According to PBEsol, LiAu (space group I41/amd) has a cell volume (Z = 4) of 126.1 Å³ and a volume per atom of 15.76 Å³.